Computed values

When HfPdAu4 (C2/m) is calculated with r2SCAN, the avg. Bader charge (Hf) is 1.91 e, the avg. Bader charge (Pd) is -0.19 e and the avg. Bader charge (Au) is -0.43 e. We ran r²SCAN+rVV10 on C14H16N2S4 (C2/c) and found that its elastic stiffness C44 is 9.2 GPa, its elastic stiffness C55 is 7.8 GPa, its elastic stiffness C66 is 4.5 GPa, its elastic stiffness C15 is -6.2 GPa, its elastic stiffness C25 is 2.8 GPa and its elastic stiffness C35 is -1.2 GPa. When KInSiSe₂S (C2/m) is calculated with r²SCAN+rVV10, the CBM effective mass is 1.10 m_0. We ran r2SCAN on Co₂PtCu₂ (R3̄m) (fixed Co₂NiCu₂ cell) and found that its D(E) averaged from about 0.2 eV below to about 0.2 eV above E_F is 0.665 states/eV per atom, its spin polarisation of the electronic states near the Fermi level is -61.20 % and its largest on-site spin moment is 1.853 Bohr magnetons. When Au₂NbSbO₆ (C2/m) is calculated with r²SCANh, the theoretical minimum direct energy gap is 2.42 eV, the density ρ is 7.97 g/cm^3 and the E_compound − E_competing phases is 71 meV atom⁻¹. When Ta₂FeRh₉ (P4/mmm) is calculated with r²SCAN+SOC, the spin part of the magnetisation is 0.27 T. We ran HSE06+SOC on p-type conduction in La₂Zr₂O₅S₂ (I4/mmm) and found that its S (600 K, doping 1e+18 cm⁻³) is 602 μV K⁻¹, its S (600 K, doping 1e+19 cm⁻³) is 405 μV K⁻¹, its S (600 K, doping 1e+20 cm⁻³) is 219 μV K⁻¹ and its S (600 K, doping 1e+21 cm⁻³) is 91 μV K⁻¹. We ran r²SCAN+rVV10 on a-(Al₂O₃)₀.₂₇₁(Na₂O)₀.₂₃₃(SiO₂)₀.₂₅₆(ZrO₂)₀.₂₄₁ (remark: a learned potential made the glass) and found that its vibrational specific heat (harmonic, T = 500 K) is 0.867 J g⁻¹ K⁻¹ and its vibrational specific heat (harmonic, T = 600 K) is 0.905 J g⁻¹ K⁻¹.